DFT results

A (10-12) slab of ZnMnSnF$_{6}$ (P-31c, no. 163) (top layer 2 F, then F, from the bulk band edges) was studied in HSE, where its surface electron affinity equals 2.46 eV.